First-principles data

C15 GdPt2
functional: RPBE
remark: in its own antiferromagnetic order
magnetic moment: 0.00 μB per formula unit

FeIr3 [Pm-3m]
functional: BEEF-vdW
magnetic moment: 0.00 μB per formula unit

Y2Sc2ZrP3 [Imm2]
functional: r2SCAN+rVV10
magnetic moment: 0.00 μB per formula unit

CuSnGeO5 [C2/c]
functional: vdW-DF-cx
remark: another spin order may be lower
magnetic moment: 1.00 μB per formula unit

cubic ZnGa5O8 [F-43m, no. 216]
functional: r2SCAN
magnetic moment: 0.00 μB per formula unit

quaternary Heusler MnCoNiSn [F-43m]
functional: LDA
magnetic moment: 4.38 μB per formula unit

CaP3 [C2/m]
functional: HSE06
magnetic moment: 0.00 μB per formula unit

cubic Cu3HfTe4 [P-43m, no. 215]
functional: rev-vdW-DF2
magnetic moment: 0.00 μB per formula unit

orthorhombic ZrTe3 [Cmcm, no. 63]
functional: vdW-DF3-opt2
magnetic moment: 0.00 μB per formula unit

LiZn10GaGe8Se16S12 [C2]
functional: r2SCAN+rVV10
magnetic moment: 0.00 μB per formula unit

hexagonal BaPdAs [P-6m2, no. 187]
functional: r2SCAN
magnetic moment: 0.00 μB per formula unit

orthorhombic TmCoIrB2 [Fdd2, no. 43]
functional: PBE
remark: 4f moments left out
magnetic moment: 0.00 μB per formula unit